First-principles data

Task: estimate the r²SCAN with spin–orbit coupling result for C15H18O3S2 (space group Cc, no. 9).
Answer: valence-band spin splitting Δv 0.00 meV and spin splitting ΔCB 0.00 meV

Q: What does r²SCAN with spin–orbit coupling give for SrMoO3(HAsO4)·H2O (space group C2/c, no. 15)?
A: The valence-band spin splitting Δv is 0.00 meV, the k-linear spin-splitting coefficient of the valence band is 0.00 eV Å, the spin splitting ΔCB is 0.00 meV and the CB spin-splitting coefficient α is 0.00 eV Å.

Task: estimate the r²SCAN with spin–orbit coupling result for MoO2(OH)2·H2O (space group Pc, no. 7).
Answer: valence-band spin splitting Δv 2 meV, spin splitting ΔCB 53 meV and CB spin-splitting coefficient α 0.23 eV Å

Q: What does r²SCAN with spin–orbit coupling give for CaRb6O4 (space group P63mc, no. 186)?
A: The valence-band spin splitting Δv is 0.00 meV and the spin splitting ΔCB is 0.00 meV.

Task: estimate the r²SCAN with spin–orbit coupling result for ReY3O8 (space group P21/c, no. 14).
Answer: valence-band spin splitting Δv 0.00 meV, k-linear spin-splitting coefficient of the valence band 0.00 eV Å, spin splitting ΔCB 0.00 meV and CB spin-splitting coefficient α 0.00 eV Å

Task: estimate the r²SCAN with spin–orbit coupling result for Li2CdW2O8 (space group P-1).
Answer: valence-band spin splitting Δv 0.00 meV, k-linear spin-splitting coefficient of the valence band 0.00 eV Å, spin splitting ΔCB 0.00 meV and CB spin-splitting coefficient α 0.00 eV Å

Q: What does r²SCAN with spin–orbit coupling give for PbHSe (space group P21/c, no. 14)?
A: The valence-band spin splitting Δv is 0.00 meV, the k-linear spin-splitting coefficient of the valence band is 0.00 eV Å, the spin splitting ΔCB is 0.00 meV and the CB spin-splitting coefficient α is 0.00 eV Å.

Task: estimate the r²SCAN with spin–orbit coupling result for AlOF (space group Pnma).
Answer: valence-band spin splitting Δv 0.00 meV, k-linear spin-splitting coefficient of the valence band 0.00 eV Å, spin splitting ΔCB 0.00 meV and CB spin-splitting coefficient α 0.00 eV Å